* AgReO4 (Pnma): r2SCAN+rVV10 total magnetic moment 0.00 μB/formula unit
* lithium indium oxide (P2): r2SCAN magnetic moment per formula unit 0.00 μB
* RuCoNi (I4mm): PBEsol (remark: doubtful; another spin order may be lower) total spin moment per formula unit 0.99 μB
* BaZn2V2O8 (P-3): r2SCAN magnetic moment per formula unit 0.00 μB
* Lu2TaO4(AsO4) (I-4): r2SCAN total magnetic moment 0.00 μB per formula unit
* Li2MgGa3 (I41/amd): r2SCAN magnetic moment 0.00 μB per formula unit
* Mg2HgF6 (P42/mnm): r2SCAN+rVV10 total spin moment per formula unit 0.00 μB
* Ag2AuSbTe3 (Cc): r2SCAN+rVV10 total spin moment 0.00 μB per formula unit
* Y2C6Sb (P-3m1): r2SCAN+rVV10 magnetic moment 0.00 μB/formula unit
* BaPb2AuO6 (Cmmm): PBEsol magnetic moment 0.00 μB/formula unit
* Rh4Sb3Te5 (R3): r2SCAN total magnetization 0.00 μB per formula unit
* PdNi4 (R-3m): PBE magnetic moment 3.03 μB per formula unit
* TbInTa2O8 (P2): r2SCAN (remark: 4f moments left out) total magnetic moment per formula unit 0.00 μB
* AgFeTi3O8 (Cm): PBE+U magnetic moment per formula unit 0.00 μB
* BaYCoMnO5 (P4mm): r2SCAN+U total magnetization 1.52 μB per formula unit
* ZrCo6Ge6 (P6/mmm): r2SCAN magnetic moment 0.00 μB per formula unit
* LiMnHf2F11 (Cm): PBE+U (remark: another spin order may be lower) magnetic moment 5.00 μB per formula unit
* lithium indium chloride (P1): r2SCAN+rVV10 magnetic moment 0.00 μB per formula unit
* Sr2MgP2 (Cmc21): r2SCAN+rVV10 total spin moment 0.00 μB per formula unit
* Re2MnO6 (P42/mnm): PBE+U (remark: another spin order may be lower) magnetic moment per formula unit 4.33 μB
* Ir4Co (R-3m): r2SCAN net moment 2.13 μB/formula unit
* CaC2-III (C2/m): r2SCAN total magnetization 0.00 μB per formula unit
* PaOF3 (R-3c): r2SCAN+rVV10 total magnetization 0.00 μB per formula unit
* Sc3B2H4 (R-3m): PBE magnetic moment per formula unit 0.00 μB